Computed values

* ordered In$_{0.25}$Al$_{0.75}$N [Cm], indium-site vacancy: HSE06 (+2/+3) charge transition level above the VBM 0.44 eV, (+2/+3) charge transition level below the CBM 3.06 eV, (-1/0) charge transition level above the VBM 1.63 eV, (-1/0) charge transition level below the CBM 1.87 eV, (-2/-1) charge transition level above the VBM 2.09 eV, (-2/-1) charge transition level below the CBM 1.41 eV
* ZnAlPSe [R3m], zinc-site vacancy: r2SCAN with HSE06 band edges (remark: further charges may be stable) number of singly occupied orbitals in the -1 charge state 1, number of singly occupied orbitals in the -2 charge state 0.00
* Y2Ru2Si2B [C2/m]: r2SCAN 4d orbital population per Y atom (occupied states) 2.0, occupied Y 4d band center relative to the Fermi level -2.61 eV, 4d orbital population per Ru atom (occupied states) 7.4, occupied Ru 4d band center relative to the Fermi level -2.97 eV, 3p orbital population per Si atom (occupied states) 2.8, occupied Si 3p band center relative to the Fermi level -3.29 eV
* amorphous Zr81Al13La6 oxide: r2SCAN (remark: a learned potential made the glass) static relative permittivity ε$_r$ 22.877
* TaCu$_3$Al intermetallic [Cmcm]: PBEsol atomic volume 13 A^3/atom
* strontium magnesium fluoride (SrMgF$_4$) [I4$_1$/a]: r2SCAN electron DOS effective mass 0.54 m_e, 300 K effective density of conduction-band states N$_C$ 9.9e+18 cm⁻³, spacing of the two lowest CBs 2.45 eV, m$_h$ 13 m_e, hole density-of-states effective mass 25 m_e, effective density of states in the valence band at 300 K 3.1e+21 cm⁻³
* Ba$_3$LaIr$_2$O$_9$ (barium lanthanum iridium oxide) [P6$_3$/mmc]: r2SCAN theoretical E$_g$^SOC 0.00 eV
* Rb$_5$InPb$_8$ intermetallic [R$\bar{3}$m]: r2SCAN shifted to the HSE06 gap+SOC refractive index n (λ → ∞) 5.04, optical dielectric constant 25.4, refractive index n (λ = 589 nm) 2.95, long-wavelength birefringence 1.121, birefringence Δn at 589 nm 1.505, direct absorption edge (α = 1 μm⁻¹) 0.47 eV
* MgPt$_2$Si$_2$ (magnesium platinum silicide) [C2/m]: r2SCAN bulk modulus B$_0$ 147 GPa
* indium gallium zinc oxide (ZnInGaO$_4$) [R3m], interstitial silver: HSE06 (+2/+3) charge transition level above the VBM 0.08 eV, (+2/+3) charge transition level below the CBM 2.95 eV, (+1/+2) charge transition level above the VBM 0.61 eV, (+1/+2) charge transition level below the CBM 2.42 eV, (0/+1) charge transition level above the VBM 3.00 eV, (0/+1) charge transition level below the CBM 0.03 eV
* Ba$_5$Nb$_2$O$_9$(O$_2$) [C2/c]: r2SCAN formation enthalpy -3.0 eV atom⁻¹
* Cu$_2$PtNi intermetallic [Pmmm]: PBEsol ρ 13.03 g/cm^3, nearest-neighbor distance averaged over all atoms 2.496 angstrom, unit-cell edge length a 2.645 angstrom, cell parameter along the b axis 3.545 angstrom, c 5.176 angstrom, mean Cu-site bond distance (CN = 12) 2.581 angstrom
* ordered InAs$_{0.25}$P$_{0.75}$ [Amm2], temp. 300 K: r2SCAN+rVV10 median mean free path of heat carriers 580 nm, median phonon group velocity (heat-carrying modes) 2.4 km s⁻¹, median phonon scattering time for heat-carrying modes 260 ps
* La2Ti3O9 [C2/m], (11-1) surface, ending in half a plane of O over LaTi2O2, 4 O and La2Ti2O2, from the bulk band edges: r2SCAN surface IP 6.9 eV
* V$_2$AuAl intermetallic [P4/mmm]: r2SCAN normalized volume derivative of the magnetic moment, (V/M)(dM/dV) 1.62, B 144 GPa
* barium hexafluorogermanate (BaGeF$_6$) [R$\bar{3}$m]: r2SCAN CBM effective mass 0.62 m_e
* film of ZnSnSb$_2$(101) on CaSO$_4$(100): r2SCAN+rVV10 with HSE06 band edges barrier height for holes going from ZnSnSb$_2$ to CaSO$_4$ 4.58 eV, barrier height for electrons going from CaSO$_4$ to ZnSnSb$_2$ -3.27 eV
* Ba$_2$MgAu$_6$Al intermetallic [R$\bar{3}$m]: PET-OMat-S (machine-learned potential) shear modulus (VRH average) 12.83 GPa, isotropic Young's modulus in the Voigt–Reuss–Hill (VRH) scheme 35.62 GPa, elastic stiffness c11 82.74 GPa, elastic stiffness c12 45.28 GPa, elastic stiffness c13 39.57 GPa, elastic stiffness c33 67.18 GPa
* CaGeS$_2$ [Pmc2$_1$]: r2SCAN G-modulus 29.8 GPa, Young's modulus E 73.6 GPa, transverse contraction ratio 0.23, ρ 3.47 g/cm^3, B 44.6 GPa, elastic anisotropy (universal index) 1.3
* Hf$_3$CoSi$_3$ (hafnium cobalt silicide) [C2/m]: r2SCAN Hf 5d PDOS at E$_F$ (states/eV/Hf atom) 0.48, Co 3d PDOS at E$_F$ (states/eV/Co atom) 0.60, Si 3p PDOS at E$_F$ (states/eV/Si atom) 0.089
* Zn$_2$AlO$_2$N [Cmc2$_1$], temp. 600 K: r2SCAN wavenumber below which modes carry 50% of the heat in a polycrystal with 100 nm grains 87 cm-1, wavenumber below which modes carry 90% of the heat in a polycrystal with 100 nm grains 188 cm-1
* KTaBr3Cl3 [R3m]: r2SCAN+rVV10 theoretical direct band gap with SOC 2.04 eV
* Tl$_3$Pr$_2$NdTe$_6$ (thallium praseodymium neodymium telluride) [C2/m]: r2SCAN+rVV10 shifted to the HSE06 gap (remark: 4f levels left out) theoretical absorption onset relative to the band gap 1.23 eV, direct absorption edge (α = 10 μm⁻¹) 2.74 eV, direct absorption coefficient at 589 nm 0.11 per μm, maximum theoretical PV efficiency for a 0.5-micrometer-thick absorber (direct absorption only) 6.4 %
* TaNiSi (tantalum nickel silicide) [P2$_1$/m]: r2SCAN average interband ε₂ between 800 and 2500 nm 33